* Ge2WF8 in P-1: r2SCAN+U+rVV10 heat capacity at constant volume (50 K) 68 J/(mol K), heat capacity at constant volume (100 K) 133 J/(mol K), heat capacity at constant volume (200 K) 204 J/(mol K), heat capacity at constant volume (298 K) 234 J/(mol K), heat capacity at constant volume (600 K) 263 J/(mol K), heat capacity at constant volume (1000 K) 270 J/(mol K)
* Y$_2$PdPt$_3$Si$_4$ in P-4m2: r2SCAN formation energy relative to the convex hull 0.0 meV atom⁻¹, cohesive energy E$_c$ 5.94 eV atom⁻¹, density of states at the Fermi level 0.43 per eV per atom, band-structure Sommerfeld coefficient γ$_{band}$ 10.2 mJ/(mol K²), crystal density 9.51 g/cm^3, ΔE$_f$ with SOC -1.132 eV atom⁻¹
* Ag$_2$Bi in Fd-3m: r2SCAN formation energy relative to the convex hull 105 meV atom⁻¹, cohesive energy E$_c$ 2.57 eV atom⁻¹, density of states at the Fermi level 0.29 per eV per atom, band-structure Sommerfeld coefficient γ$_{band}$ 2.04 mJ/(mol K²), crystal density 10.85 g/cm^3, ΔE$_f$ with SOC 0.133 eV atom⁻¹
* CuScSnS4 in Imma: r2SCAN heat capacity at constant volume (50 K) 38.5 J/(mol K), heat capacity at constant volume (100 K) 91.7 J/(mol K), heat capacity at constant volume (200 K) 142.8 J/(mol K), heat capacity at constant volume (298 K) 158.9 J/(mol K), heat capacity at constant volume (600 K) 170.1 J/(mol K), heat capacity at constant volume (1000 K) 172.9 J/(mol K)
* SbO(AsO$_4$) in C2/c: r2SCAN phonon contribution to the entropy (T = 50 K) 7.7 J/(mol K), phonon contribution to the entropy (T = 100 K) 29.4 J/(mol K), phonon contribution to the entropy (T = 200 K) 79.8 J/(mol K), phonon contribution to the entropy (T = 298 K) 123.9 J/(mol K), phonon contribution to the entropy (T = 600 K) 222.6 J/(mol K), phonon contribution to the entropy (T = 1000 K) 305.9 J/(mol K)
* Sc$_4$MgAu$_5$ in P4/mmm: r2SCAN formation energy relative to the convex hull 17 meV atom⁻¹, cohesive energy E$_c$ 4.31 eV atom⁻¹, density of states at the Fermi level 0.56 per eV per atom, band-structure Sommerfeld coefficient γ$_{band}$ 13.1 mJ/(mol K²), crystal density 10.36 g/cm^3, ΔE$_f$ with SOC -0.842 eV atom⁻¹
* Ta$_4$CoGe in P4/mcc: r2SCAN formation energy relative to the convex hull 32 meV atom⁻¹, cohesive energy E$_c$ 7.04 eV atom⁻¹, density of states at the Fermi level 0.59 per eV per atom, band-structure Sommerfeld coefficient γ$_{band}$ 8.34 mJ/(mol K²), crystal density 14.66 g/cm^3, ΔE$_f$ with SOC -0.315 eV atom⁻¹
* YSc$_2$Al in Immm: r2SCAN formation energy relative to the convex hull 47 meV atom⁻¹, cohesive energy E$_c$ 4.18 eV atom⁻¹, density of states at the Fermi level 1.03 per eV per atom, band-structure Sommerfeld coefficient γ$_{band}$ 9.68 mJ/(mol K²), crystal density 3.51 g/cm^3
* amorphous Ge31Se63Te6: r2SCAN+rVV10 (remark: a learned potential made the glass) phonon entropy S$_{ph}$ (T = 300 K) 4.83 k_B per atom, zero-point energy per atom 28.1 meV atom⁻¹
* glassy zirconium aluminum oxide (Al/(Zr+Al) = 0.34): r2SCAN+rVV10 (remark: a learned potential made the glass) phonon entropy S$_{ph}$ (T = 300 K) 2.03 k_B per atom, zero-point energy per atom 75.2 meV atom⁻¹
* IrCo$_2$Ni$_8$ in C2/m: PBEsol+DMFT Sommerfeld constant 152.7 mJ/(mol K²)
* ScW2Tc3 in P4/mmm: r2SCAN formation energy relative to the convex hull 0.0 meV atom⁻¹, cohesive energy E$_c$ 6.66 eV atom⁻¹, density of states at the Fermi level 0.31 per eV per atom, band-structure Sommerfeld coefficient γ$_{band}$ 4.38 mJ/(mol K²), crystal density 12.44 g/cm^3, ΔE$_f$ with SOC -0.195 eV atom⁻¹